{"formula": "Y2Ir5InGa2", "sg": "P4/mbm", "xc": "r2SCAN", "⟨V_Bader⟩(Y) [Å3]": 13.6, "⟨V_Bader⟩(Ir) [Å3]": 21.4, "⟨V_Bader⟩(In) [Å3]": 15.6, "⟨V_Bader⟩(Ga) [Å3]": 11.0}
{"formula": "BaGe3", "sg": "P63/mmc", "xc": "r2SCAN", "free-carrier plasma energy without interband screening [eV]": 5.64, "minimum principal-axis bare plasma energy ħω_p,min [eV]": 2.53, "lowest-energy plasmon [eV]": 11.56, "solar absorptance of an opaque sample [%]": 47, "width of the photon-energy range with hyperbolic dispersion [eV]": 1.47}
{"formula": "Cd5(PO4)3Cl", "sg": "P63/m", "xc": "HSE06", "computed smallest direct gap [eV]": 3.96, "computed electronic band gap Eg with SOC included [eV]": 3.96}
{"formula": "Ba2GaGeN", "sg": "P21/m", "case": "(10-1)-oriented surface, top layer Ge, then Ba", "xc": "r2SCAN+rVV10", "mean of the two principal surface stresses (tension positive) [N/m]": 0.0}
{"formula": "Ti8RhPd3", "sg": "P4/mmm", "xc": "r2SCAN", "per-atom electron population of the occupied Ti(3d) states": 2.9, "titanium 3d band centre (filled states only, Fermi level at zero) [eV]": -1.58, "per-atom electron population of the occupied Rh(4d) states": 8.3, "rhodium 4d band centre (filled states only, Fermi level at zero) [eV]": -3.42, "per-atom electron population of the occupied Pd(4d) states": 9.2, "palladium 4d band centre (filled states only, Fermi level at zero) [eV]": -4.11}
{"formula": "MnAl5", "sg": "P-62m", "xc": "r2SCAN", "Curie–Weiss θ [K]": -2060}
{"formula": "Ni7Ge", "sg": "P-6m2", "xc": "r2SCAN", "free-carrier plasma energy without interband screening [eV]": 4.08, "minimum principal-axis bare plasma energy ħω_p,min [eV]": 3.72, "lowest-energy plasmon [eV]": 14.94, "plasmonic quality factor −ε1/ε2 at 633 nm": 0.43, "solar absorptance of an opaque sample [%]": 32, "VLT (10 nm film) [%]": 21}
{"formula": "FeZrTe", "sg": "F-43m", "xc": "r2SCAN", "electronic dielectric constant": 18.6, "ionic contribution to the dielectric constant": 15.4, "refr. index": 4.31, "birefringence Δn": 0.000, "normal-incidence reflectance below the band gap": 0.389, "optical polarizability [Å³ per formula unit]": 11.3}
{"formula": "Ga2B4As3Sb3", "sg": "P3m1", "xc": "PBEsol", "computed direct band gap [eV]": 0.162}
{"formula": "half-Heusler TaCoSn", "sg": "F-43m", "case": "(311) surface, ending in half a plane of Sn over Ta, from the bulk band edges", "xc": "r2SCAN", "surface electron affinity (EA) [eV]": 3.8}
{"formula": "TiIn", "sg": "P21/m", "xc": "rMS-RPBEl", "remark": "doubtful", "mean Fermi velocity ⟨vF⟩ [10⁵ m/s]": 2.376}
{"formula": "TaNi5Zn2", "sg": "I4/mmm", "xc": "r2SCAN", "N_5d(EF) of Ta in states/(eV·Ta atom)": 0.43, "N_3d(EF) of Ni in states/(eV·Ni atom)": 0.27, "N_3d(EF) of Zn in states/(eV·Zn atom)": 0.008}